First-principles data

At the r²SCAN level, Y3Ru2Zn3 (Cmcm, no. 63) shows an optical reflectivity R at 450 nm of 57 %, an optical reflectivity R at 550 nm of 58 %, an optical reflectivity R at 633 nm of 58 % and an optical reflectivity R at 650 nm of 57 %.
According to r²SCAN, Zr5Ge2Sb (I4/mcm, no. 140) has an optical reflectivity R at 450 nm of 43 %, an optical reflectivity R at 550 nm of 45 %, an optical reflectivity R at 633 nm of 47 % and an optical reflectivity R at 650 nm of 47 %.
According to r²SCAN, HfTiZn (P4/mmm, no. 123) has an optical reflectivity R at 450 nm of 55 %, an optical reflectivity R at 550 nm of 59 %, an optical reflectivity R at 633 nm of 55 % and an optical reflectivity R at 650 nm of 53 %.
According to r²SCAN, SrIrGa5 (P4/mmm, no. 123) has an optical reflectivity R at 450 nm of 56 %, an optical reflectivity R at 550 nm of 60 %, an optical reflectivity R at 633 nm of 66 % and an optical reflectivity R at 650 nm of 67 %.
According to r²SCAN, Ca3MgCu3 (Cmcm) has an optical reflectivity R at 450 nm of 62 %, an optical reflectivity R at 550 nm of 78 %, an optical reflectivity R at 633 nm of 78 % and an optical reflectivity R at 650 nm of 78 %.
At the r2SCAN+rVV10 level, KGaGeTe3 (Cmcm, no. 63) shows an optical reflectivity R at 450 nm of 40 %, an optical reflectivity R at 550 nm of 41 %, an optical reflectivity R at 633 nm of 39 % and an optical reflectivity R at 650 nm of 38 %.
According to r²SCAN, V2MnNiIr2Al2 (P-4m2, no. 115) has an optical reflectivity R at 450 nm of 49 %, an optical reflectivity R at 550 nm of 50 %, an optical reflectivity R at 633 nm of 50 % and an optical reflectivity R at 650 nm of 51 %.
At the r²SCAN level, Pd2AuBi2 (C2/m, no. 12) shows an optical reflectivity R at 450 nm of 61 %, an optical reflectivity R at 550 nm of 62 %, an optical reflectivity R at 633 nm of 63 % and an optical reflectivity R at 650 nm of 63 %.
According to r²SCAN, PdCu4Ag (Cmmm, no. 65) has an optical reflectivity R at 450 nm of 57 %, an optical reflectivity R at 550 nm of 63 %, an optical reflectivity R at 633 nm of 66 % and an optical reflectivity R at 650 nm of 67 %.
At the r²SCAN level, CaAu2Si (Cmcm) shows an optical reflectivity R at 450 nm of 49 %, an optical reflectivity R at 550 nm of 43 %, an optical reflectivity R at 633 nm of 41 % and an optical reflectivity R at 650 nm of 42 %.
According to r²SCAN, SrLa2Cu2 (P4/mbm, no. 127) has an optical reflectivity R at 450 nm of 51 %, an optical reflectivity R at 550 nm of 57 %, an optical reflectivity R at 633 nm of 57 % and an optical reflectivity R at 650 nm of 58 %.
At the r²SCAN level, Pd8AlSb2 (Immm, no. 71) shows an optical reflectivity R at 450 nm of 54 %, an optical reflectivity R at 550 nm of 59 %, an optical reflectivity R at 633 nm of 61 % and an optical reflectivity R at 650 nm of 61 %.
At the r²SCAN level, Ni2IrCu (Cmmm, no. 65) shows an optical reflectivity R at 450 nm of 64 %, an optical reflectivity R at 550 nm of 68 %, an optical reflectivity R at 633 nm of 70 % and an optical reflectivity R at 650 nm of 70 %.
According to r²SCAN, SrAuAl6 (P4/mmm, no. 123) has an optical reflectivity R at 450 nm of 60 %, an optical reflectivity R at 550 nm of 56 %, an optical reflectivity R at 633 nm of 50 % and an optical reflectivity R at 650 nm of 50 %.
According to r²SCAN, ZnMn2Se4 (Fd-3m, no. 227) has an optical reflectivity R at 450 nm of 26 %, an optical reflectivity R at 550 nm of 21 %, an optical reflectivity R at 633 nm of 25 % and an optical reflectivity R at 650 nm of 24 %.
At the r²SCAN level, Sr2Ir5Si4 (Fmmm) shows an optical reflectivity R at 450 nm of 46 %, an optical reflectivity R at 550 nm of 48 %, an optical reflectivity R at 633 nm of 55 % and an optical reflectivity R at 650 nm of 55 %.